Simulation summary

We ran r2SCAN on ZrTiCuAu3 (space group Imm2) and found that its cell volume (Z = 4) is 410.1 Å³.
When SrNi5Ge2P (space group Cmcm) is calculated with r2SCAN, the cell volume is 518.4 Å³ and the number of formula units Z is 4.
We ran PBEsol on Mg2Ga (space group P-62m) and found that its cell volume (Z = 3) is 177.4 Å³.
When β-PbO2 (space group P42/mnm) is calculated with PET-OMAD-S (machine-learned potential), the cell volume (6 atoms) is 85.84 Å³.
When ordered In0.75Al0.25P (space group Cm) is calculated with MACE-MPA-0 (machine-learned potential), the cell volume is 401.1 Å³ and the number of atoms in the cell is 16.
We ran r2SCAN on LaCrFe11 (space group Imm2) and found that its cell volume is 358.8 Å³, its number of formula units Z is 2 and its volume per atom is 13.80 Å³.
We ran PBE on Zr7B10S2 (space group P-6m2) and found that its cell volume is 223.1 Å³ and its number of formula units Z is 1.
When Cu3ZnAl2 (space group Imma) is calculated with PBEsol, the cell volume (24 atoms) is 304.0 Å³ and the volume per atom is 12.67 Å³.
When LaPt2Ag2 (space group Fmmm) is calculated with PBEsol, the cell volume (20 atoms) is 404.1 Å³.
We ran optPBE-vdW on CaPdCl4 (space group I4/mcm) and found that its cell volume (24 atoms) is 573.4 Å³.
We ran r2SCAN on Na4PuO5 (space group I4/m) and found that its cell volume (20 atoms) is 256.4 Å³.
When Na3AlAs2 (space group Ibam) is calculated with HSEsol, the cell volume (Z = 4) is 572.4 Å³.
When MgZrGa6 (space group P4/mmm) is calculated with MACE-MPA-0 (machine-learned potential), the cell volume (8 atoms) is 142.3 Å³.
When ScAuC (space group P63mc) is calculated with PET-OMat-S (machine-learned potential), the cell volume is 91.95 Å³ and the number of atoms in the cell is 6.
When MgPbSe2 (space group R-3m) is calculated with PET-OMAD-S (machine-learned potential), the cell volume (hexagonal axes) is 291.2 Å³, the number of atoms in the cell is 12 and the volume per atom is 24.27 Å³.
When ScNi2Zn (space group Fm-3m) is calculated with r2SCAN, the cell volume (Z = 4) is 213.8 Å³.
When GaAlS3 (space group R-3) is calculated with PBE, the cell volume (hexagonal axes, 30 atoms) is 546.3 Å³ and the volume per atom is 18.21 Å³.
When SnSi2Ge3 (space group P3m1) is calculated with PET-OMAD-S (machine-learned potential), the cell volume is 141.0 Å³ and the number of atoms in the cell is 6.
When ordered W0.5Mo0.5Se1.75S0.25 (space group P1) is calculated with rVV10, the cell volume is 252.1 Å³ and the number of atoms in the cell is 12.
When CaN6 (space group Fddd) is calculated with HSE06, the cell volume (56 atoms) is 752.9 Å³ and the volume per atom is 13.44 Å³.
When NbS2 (space group R3m) is calculated with rVV10, the cell volume (hexagonal axes, 18 atoms) is 355.3 Å³ and the volume per atom is 19.74 Å³.
We ran PBEsol on K2PtCl6 (space group P4/mnc) and found that its cell volume (Z = 2) is 459.0 Å³.
We ran r2SCAN on PdPt2Al3 (space group P4/mmm) and found that its cell volume is 86.08 Å³ and its number of atoms in the cell is 6.
When AgSn2 (space group I4/mcm) is calculated with PBEsol, the cell volume is 275.5 Å³ and the number of formula units Z is 4.
We ran r²SCAN+rVV10 on Sn3Sb2Te3 (space group R3m) and found that its cell volume (hexagonal axes, 24 atoms) is 768.0 Å³ and its volume per atom is 32.00 Å³.
We ran r2SCAN on cubic perovskite YAlO3 (space group Pm-3m) and found that its cell volume (Z = 1) is 49.87 Å³.
When Mo2GaC (space group R3m) is calculated with r²SCAN+SOC, the cell volume (hexagonal axes) is 157.7 Å³, the number of atoms in the cell is 12 and the volume per atom is 13.14 Å³.
We ran PBEsol on KIn2CAs (space group P4mm) and found that its cell volume is 128.3 Å³ and its number of formula units Z is 1.
When ZrSi6C5Ge2 (space group R3m) is calculated with PET-OMAD-S (machine-learned potential), the cell volume (hexagonal axes) is 575.7 Å³, the number of atoms in the cell is 42 and the volume per atom is 13.71 Å³.
When AgSb2Br12 (space group P-1) is calculated with r²SCAN+D3(BJ), the cell volume is 460.0 Å³ and the number of formula units Z is 1.
We ran LDA on ordered Mg0.5Cd0.25Zn0.25Se (space group Amm2) and found that its cell volume is 398.9 Å³ and its number of atoms in the cell is 16.
We ran r²SCAN+D3 on YCl3 (space group C2/m) and found that its cell volume (16 atoms) is 484.6 Å³.